Simulation summary

When BaCuCrTe3 (Cmcm, no. 63) is calculated with r²SCAN+rVV10, the magnetic moment is 3.04 μB per formula unit.